Calculated properties

Mo2S3Se in Pmn21
functional: PBE+D3(BJ)
cell volume: 214.9 Å³
number of formula units Z: 2
volume per atom: 17.91 Å³